- NaPrO2 [I41/amd], Eu on Pr's site, in the growth that favours it most: r2SCAN with HSE06 band edges formation energy with Fermi level at valence band top (charge +2) -0.42 eV, formation energy with Fermi level at valence band top (charge +1) -0.82 eV, formation energy with Fermi level at valence band top (charge 0) 0.05 eV, formation energy with Fermi level at valence band top (charge -1) 3.62 eV
- Mg4HgS5 [R3m], S on Hg's site, in the growth that favours it most: r2SCAN with HSE06 band edges (remark: further charges may be stable) formation energy with Fermi level at valence band top (charge +3) 1.65 eV, formation energy with Fermi level at valence band top (charge +2) 0.91 eV, formation energy with Fermi level at valence band top (charge +1) 1.04 eV, formation energy with Fermi level at valence band top (charge 0) 1.70 eV, formation energy with Fermi level at valence band top (charge -1) 3.24 eV, formation energy with Fermi level at valence band top (charge -2) 4.73 eV
- La$_2$Si$_2$O$_7$ [No. 1], samarium at the lanthanum position, Wyck. 1a, frac. coords. 0.06 0.53 0.48, most defect-favoring growth limit: r2SCAN with HSE06 band edges formation energy with Fermi level at valence band top (charge 0) 0.02 eV, formation energy with Fermi level at valence band top (charge -1) 5.76 eV, formation energy with Fermi level at valence band top (charge -2) 12.10 eV
- Sr2CoTaO6 [Fm-3m], substitutional lanthanum on the strontium site (LaSr), in the growth that favours it most: r2SCAN with HSE06 band edges (remark: further charges may be stable) formation energy with Fermi level at valence band top (charge +1) -2.62 eV, formation energy with Fermi level at valence band top (charge 0) 0.95 eV
- α-SrCN$_2$, phosphorus at the nitrogen position, 4c position, (x, y, z) = (0.42, 0.25, 0.32), growth chemical potentials minimizing the defect's E$_{form}$: r2SCAN with HSE06 band edges (remark: further charges may be stable) formation energy with Fermi level at valence band top (charge +1) 0.64 eV, formation energy with Fermi level at valence band top (charge 0) 1.65 eV
- SrCa$_2$BiN [No. 123], vanadium at the calcium position, growth conditions most conducive to defect formation: r2SCAN+rVV10 with HSE06 band edges (remark: further charges may be stable) formation energy with Fermi level at valence band top (charge +3) 1.79 eV, formation energy with Fermi level at valence band top (charge +2) 1.31 eV, formation energy with Fermi level at valence band top (charge +1) 1.65 eV, formation energy with Fermi level at valence band top (charge 0) 2.23 eV
- ordered CdSn$_{0.5}$Si$_{0.5}$As$_2$ [No. 82], phosphorus at the silicon position, growth conditions most conducive to defect formation: r2SCAN+rVV10 with HSE06 band edges formation energy with Fermi level at valence band top (charge +1) 0.33 eV, formation energy with Fermi level at valence band top (charge 0) 1.24 eV, formation energy with Fermi level at valence band top (charge -1) 2.57 eV
- Ca$_2$BiVO$_6$ [No. 36], lanthanum at the calcium position, growth conditions most conducive to defect formation: r2SCAN with HSE06 band edges formation energy with Fermi level at valence band top (charge +1) -1.89 eV, formation energy with Fermi level at valence band top (charge 0) 1.22 eV
- Ca$_4$Al$_2$Si$_2$O$_{11}$ [No. 5], magnesium at the aluminum position, growth conditions most conducive to defect formation: r2SCAN with HSE06 band edges (remark: further charges may be stable) formation energy with Fermi level at valence band top (charge +1) 1.50 eV, formation energy with Fermi level at valence band top (charge 0) 1.39 eV, formation energy with Fermi level at valence band top (charge -1) 2.86 eV
- CaSn(BO3)2 [R-3], Sb on Sn's site, in the growth that favours it most: r2SCAN with HSE06 band edges formation energy with Fermi level at valence band top (charge +1) -3.07 eV, formation energy with Fermi level at valence band top (charge -1) 5.03 eV
- Al$_3$O$_3$N [No. 166], nitrogen self-interstitial, growth conditions most conducive to defect formation: r2SCAN with HSE06 band edges (remark: further charges may be stable) formation energy with Fermi level at valence band top (charge -3) 16.48 eV
- ZnPdF$_6$ [No. 148], terbium at the palladium position, growth conditions most conducive to defect formation: r2SCAN with HSE06 band edges (remark: further charges may be stable) formation energy with Fermi level at valence band top (charge 0) 3.04 eV, formation energy with Fermi level at valence band top (charge -1) 4.17 eV
- BaAu$_2$O$_4$ [No. 88], nitrogen at the oxygen position, at the chemical potentials of the host's decomposition phases: r2SCAN with HSE06 band edges formation energy with Fermi level at valence band top (charge +1) 3.00 eV, formation energy with Fermi level at valence band top (charge 0) 3.49 eV, formation energy with Fermi level at valence band top (charge -1) 5.93 eV
- Cd$_2$BeO$_3$ [No. 36], cadmium self-interstitial, growth conditions most conducive to defect formation: r2SCAN with HSE06 band edges (remark: further charges may be stable) formation energy with Fermi level at valence band top (charge 0) 3.44 eV
- BaSc$_2$Te$_4$ [No. 62], barium on the scandium site, 4c position, (x, y, z) = (0.06, 0.25, 0.39), growth chemical potentials minimizing the defect's E$_{form}$: r2SCAN+rVV10 with HSE06 band edges formation energy with Fermi level at valence band top (charge 0) 1.73 eV, formation energy with Fermi level at valence band top (charge -1) 1.75 eV
- Bi$_6$ZnO$_7$(PO$_4$)$_2$ [No. 5], aluminum at the zinc position, growth conditions most conducive to defect formation: r2SCAN with HSE06 band edges formation energy with Fermi level at valence band top (charge +1) -2.86 eV, formation energy with Fermi level at valence band top (charge -1) 5.09 eV
- orthorhombic antiperovskite Sr$_3$SiO, silicon on the oxygen site, growth conditions most conducive to defect formation: r2SCAN+rVV10 with HSE06 band edges formation energy with Fermi level at valence band top (charge -2) 3.67 eV
- SrCa$_5$O$_6$ [No. 12], nitrogen at the oxygen position, 4i, frac. coords. 0.26 0 0.74, growth conditions minimizing the defect's E$_{form}$: r2SCAN with HSE06 band edges (remark: further charges may be stable) formation energy with Fermi level at valence band top (charge 0) 1.13 eV, formation energy with Fermi level at valence band top (charge -1) 3.69 eV
- ordered CdSnSb$_{0.5}$P$_{1.5}$ [No. 5], niobium at the tin position, growth conditions most conducive to defect formation: r2SCAN+rVV10 with HSE06 band edges formation energy with Fermi level at valence band top (charge +1) 1.80 eV, formation energy with Fermi level at valence band top (charge 0) 2.21 eV, formation energy with Fermi level at valence band top (charge -1) 3.26 eV
- zinc-blende GaN [No. 216], sulfur at the nitrogen position, growth conditions most conducive to defect formation: r2SCAN with HSE06 band edges (remark: further charges may be stable) formation energy with Fermi level at valence band top (charge 0) 2.57 eV
- MgCd2Te3 [Cc], Mg on Cd's site, site 4a at 0.0 0.42 0.0, in the growth that favours it most: r2SCAN+rVV10 with HSE06 band edges formation energy with Fermi level at valence band top (charge 0) 0.01 eV
- Ca2AuSb [Fm-3m], Sb vacancy, in the growth that favours it most: r2SCAN+rVV10 with HSE06 band edges formation energy with Fermi level at valence band top (charge +3) 2.34 eV, formation energy with Fermi level at valence band top (charge +2) 1.86 eV, formation energy with Fermi level at valence band top (charge +1) 1.51 eV, formation energy with Fermi level at valence band top (charge 0) 1.58 eV
- Zn$_3$Se$_2$S [No. 9], vacant sulfur site, growth conditions most conducive to defect formation: r2SCAN with HSE06 band edges formation energy with Fermi level at valence band top (charge +2) -0.59 eV, formation energy with Fermi level at valence band top (charge +1) 1.24 eV, formation energy with Fermi level at valence band top (charge 0) 2.15 eV, formation energy with Fermi level at valence band top (charge -1) 4.65 eV, formation energy with Fermi level at valence band top (charge -2) 6.92 eV
- Ca$_4$MgSi$_2$N$_6$ [No. 70], vanadium at the magnesium position, growth conditions most conducive to defect formation: r2SCAN with HSE06 band edges formation energy with Fermi level at valence band top (charge -3) 12.57 eV